Simulation summary

Q: What does SCAN+rVV10 give for orthorhombic Al1 Ga5 P4 Sb2 [Pmm2, No. 25]?
A: The unit-cell volume (Z = 1) is 271.8 Å³.

Q: What does PBE give for monoclinic As2 Ga1 In1 [Cm, No. 8]?
A: The volume of the unit cell (16 atoms) is 425.2 Å³.

Q: What does r2SCAN+rVV10 give for hexagonal Cs1 Lu1 O2 [P6₃/mmc, No. 194]?
A: The conventional cell volume (8 atoms) is 139.0 Å³ and the volume per atom is 17.38 Å³.

Q: What does PET-MAD-S 1.6 (machine-learned potential) give for PdIrGe [P63/mmc]?
A: The volume of the unit cell (6 atoms) is 86.91 Å³.

Q: What does MACE-MPA-0 (machine-learned potential) give for hexagonal As2 C1 Ca3 Hf1 [P6̄m2, No. 187]?
A: The volume of the unit cell is 175.9 Å³ and the number of atoms in the cell is 7.

Q: What does PET-OMat-S (machine-learned potential) give for cubic Mo3 Ni1 [Pm3̄m, No. 221]?
A: The conventional cell volume is 57.83 Å³ and the number of formula units Z is 1.

Task: estimate the vdW-DF3-opt2 result for SrMg3SiN4 [I41/a].
Answer: unit cell volume 1804 Å³, number of atoms in the cell 144 and volume per atom 12.53 Å³

Q: What does r2SCAN+rVV10 give for Zn3O2Se [P-62m]?
A: The unit cell volume is 97.68 Å³ and the number of formula units Z is 1.

Q: What does r2SCAN give for Rh4Pd5Si4 [I4/m]?
A: The unit cell volume (Z = 2) is 359.8 Å³.

Q: What does PBEsol give for tetragonal Ga1 In1 Zn2 [P4/mmm, No. 123]?
A: The volume of the conventional unit cell is 71.63 Å³ and the number of formula units Z is 1.

Task: estimate the r2SCAN result for Nb2MoAu2 [I4/mmm].
Answer: unit-cell volume (10 atoms) 171.4 Å³

Task: estimate the r2SCAN+rVV10 result for monoclinic Se1 Si4 Te3 [P2/c, No. 13].
Answer: unit cell volume 380.8 Å³ and number of atoms in the cell 16